Computed values

## Sn<sub>3</sub>Pt<sub>4</sub>ZrSr<sub>2</sub> [P-4m2]
DFT (r2SCAN) results
plasma frequency: 3.14 eV
Fermi-surface rms average of v<sub>F</sub>: 3.97 ×10⁵ m/s
product of resistivity and mean free path: 21.8 ×10⁻¹⁶ Ω m²
smallest principal plasma frequency: 1.49 eV
maximum plasma frequency: 3.69 eV
product of bulk resistivity and mean free path (ρ<sub>0λ</sub>) along the optimal axis: 16.2 ×10⁻¹⁶ Ω m²

## Y<sub>3</sub>Gd<sub>5</sub>O<sub>12</sub> [I2<sub>1</sub>2<sub>1</sub>2<sub>1</sub>]
r2SCAN and HSE06 results
centre of the most intense infrared absorption band: 275 1/cm
IR intensity of the most intense mode: 2009 km/mol
total IR intensity: 16686 km/mol
highest infrared-active longitudinal optical mode frequency: 608 1/cm

## Ti<sub>2</sub>Ba<sub>3</sub>O<sub>7</sub> [I4/mmm]
r2SCANh results
calculated band gap E<sub>g</sub>: 3.16 eV

## InScZnS<sub>4</sub> [Imma], (001) face, a half layer of Zn termination above Sc<sub>2</sub>S<sub>4</sub>, from the bulk band edges
DFT (r2SCAN) results
surface electron affinity (EA): 4.48 eV